Simulation summary

formula & space group & system & functional & remark & result \\
\hline
BaGe₂As₂ & P4₂mc & vacant As site & DD-RSH-CAM & - & (+/0) donor level above the valence band 0.13 eV; (+/0) donor level below the conduction band 0.51 eV; (0/−) acceptor level above the valence band 0.28 eV; (0/−) acceptor level below the conduction band 0.37 eV \\
ordered BeTe₀.₆Se₀.₄ & I-4m2 & Se interstitial & r2SCAN with HSE06 band edges & - & (0/2−) transition level above the valence band 2.52 eV; (0/2−) transition level below the conduction band 0.14 eV \\
Sr₃AlAs₃ (strontium aluminum arsenide) & Cmce & vacant As site, site 16g at 0.16 0.2 0.62 & DD-RSH-CAM & further charges may be stable & (3+/2+) triple donor level above the valence band 0.24 eV; (3+/2+) triple donor level below the conduction band 1.50 eV; (2+/+) double donor level above the valence band 0.65 eV; (2+/+) double donor level below the conduction band 1.09 eV \\
BaHf₂O₅ (barium hafnium oxide) & C2/m & Hf-site Nb, site 4i at 0.46 0 0.29 & DD-RSH-CAM & further charges may be stable & (+/0) donor level above the valence band 4.35 eV; (+/0) donor level below the conduction band 2.15 eV; (0/−) acceptor level above the valence band 5.57 eV; (0/−) acceptor level below the conduction band 0.93 eV \\
CdMg₂SeS₂ & Cmc2₁ & S-site N & DD-RSH-CAM & - & (3+/2+) triple donor level above the valence band 0.02 eV; (3+/2+) triple donor level below the conduction band 4.26 eV; (0/−) acceptor level above the valence band 1.55 eV; (0/−) acceptor level below the conduction band 2.73 eV \\
ordered Mg₀.₅Zn₀.₅Te & I-42d & vacant Zn site & HSE06 & further charges may be stable & (−/2−) double acceptor level above the valence band 0.90 eV; (−/2−) double acceptor level below the conduction band 1.89 eV \\
zinc-blende gallium(III) phosphide & - & Ga interstitial & HSE06 & further charges may be stable & (2+/+) double donor level above the valence band 0.70 eV; (2+/+) double donor level below the conduction band 1.56 eV; (+/0) donor level above the valence band 2.23 eV; (+/0) donor level below the conduction band 0.03 eV \\
Sr₆SeS₅ & C2/m & Sr-site Fe, site 8j at 0.25 0.33 0.75 & HSE06 & - & (3+/+) transition level above the valence band 0.06 eV; (3+/+) transition level below the conduction band 3.30 eV; (+/0) donor level above the valence band 0.77 eV; (+/0) donor level below the conduction band 2.59 eV; (0/−) acceptor level above the valence band 3.08 eV; (0/−) acceptor level below the conduction band 0.28 eV \\
ferroelectric orthorhombic hafnia & - & complex of Hf-site Ta and Hf-site Sr & r2SCAN & some electrons of Sr_Hf–Ta_Hf(-6) may be the host's own; Sr_Hf–Ta_Hf(-6) may not be converged; Sr_Hf–Ta_Hf(-7) may not be converged; some electrons of Sr_Hf–Ta_Hf(-7) may be the host's own & (6−/7−) transition level above the valence band 5.10 eV \\
ordered Hg₀.₅Cd₀.₅O & R-3m & Hg interstitial & HSE06 & further charges may be stable & (2+/0) transition level above the valence band 1.36 eV; (2+/0) transition level below the conduction band 0.55 eV \\
KAuS₅ (potassium gold sulfide) & Ibam & S-site N, site 8j at 0.07 0.16 0 & HSE06 & - & (+/0) donor level above the valence band 0.93 eV; (+/0) donor level below the conduction band 1.68 eV; (0/−) acceptor level above the valence band 1.62 eV; (0/−) acceptor level below the conduction band 1.00 eV \\
AlCdSbTe & R3m & H interstitial & HSE06 & - & (+/−) transition level above the valence band 1.02 eV; (+/−) transition level below the conduction band 0.76 eV \\
AGGS & I-4 & S-site N & r2SCAN with HSE06 band edges & - & (0/−) acceptor level above the valence band 1.08 eV; (0/−) acceptor level below the conduction band 2.00 eV \\
ordered Hf₀.₅Zr₀.₅O₂ & Pc & complex of a vacant O site and Zr-site Y, an ordered alloy & HSE06 & - & (2+/+) double donor level above the valence band 0.42 eV; (2+/+) double donor level below the conduction band 5.16 eV; (+/0) donor level above the valence band 3.88 eV; (+/0) donor level below the conduction band 1.71 eV; (0/−) acceptor level above the valence band 4.40 eV; (0/−) acceptor level below the conduction band 1.18 eV \\
Sr₂OCN₂ & R-3m & vacant O site & r2SCAN with HSE06 band edges & further charges may be stable & (2+/+) double donor level above the valence band 1.72 eV; (2+/+) double donor level below the conduction band 3.20 eV; (+/0) donor level above the valence band 3.31 eV; (+/0) donor level below the conduction band 1.60 eV \\
Hf2ON2 & P1 & O on N's site, site 1a at 0.98 0.2 0.92 & HSE06 & further charges may be stable & (+/0) donor level above the valence band 3.15 eV; (+/0) donor level below the conduction band 0.01 eV \\
MgAl₂TiO₆ (magnesium aluminum titanium oxide) & R3 & Mg-site Li & DD-RSH-CAM & further charges may be stable & (0/−) acceptor level above the valence band 1.97 eV; (0/−) acceptor level below the conduction band 5.09 eV \\
4H-silicon carbide & - & complex of Si-site Sc and Si-site Be & r2SCAN & Be_Si–Sc_Si can rearrange into a lower defect & (0/−) acceptor level above the valence band 0.11 eV; (−/2−) double acceptor level above the valence band 0.77 eV; (2−/3−) triple acceptor level above the valence band 1.73 eV \\
As₂SeS₂ & P2₁/c & Se antisite on the As site, site 4e at 0.05 0.13 0.28 & r2SCAN+rVV10 with HSE06 band edges & - & (+/0) donor level above the valence band 1.02 eV; (+/0) donor level below the conduction band 0.78 eV; (0/−) acceptor level above the valence band 1.09 eV; (0/−) acceptor level below the conduction band 0.70 eV \\
spinel zinc gallate & Fd-3m & O interstitial & HSE06 & further charges may be stable & (+/0) donor level above the valence band 1.22 eV; (+/0) donor level below the conduction band 3.18 eV; (0/−) acceptor level above the valence band 4.24 eV; (0/−) acceptor level below the conduction band 0.16 eV; (−/2−) double acceptor level above the valence band 4.26 eV; (−/2−) double acceptor level below the conduction band 0.14 eV \\
BeNa₂B₂O₅ & C2/c & Na-site vanadium & HSE06 & - & (2+/+) double donor level above the valence band 2.33 eV; (2+/+) double donor level below the conduction band 4.43 eV; (+/0) donor level above the valence band 6.06 eV; (+/0) donor level below the conduction band 0.70 eV; (0/2−) transition level above the valence band 6.09 eV; (0/2−) transition level below the conduction band 0.67 eV \\
ordered ZnTe₀.₅Se₀.₅ & P-4m2 & Se-site N & HSE06 & - & (0/−) acceptor level above the valence band 0.07 eV; (0/−) acceptor level below the conduction band 1.91 eV \\
Sr₂ZnO₃ (strontium zinc oxide) & Pnma & O-site F, site 4c at 0.17 0.25 0.77 & HSE06 & further charges may be stable & (+/0) donor level above the valence band 4.27 eV; (+/0) donor level below the conduction band 0.03 eV \\
YWN₃ (yttrium tungsten nitride) & P2₁/m & W antisite on the N site, site 2e at 0.07 0.25 0.65 & HSE06 & further charges may be stable & (2+/+) double donor level above the valence band 1.98 eV; (2+/+) double donor level below the conduction band 0.41 eV; (+/0) donor level above the valence band 2.36 eV; (+/0) donor level below the conduction band 0.03 eV \\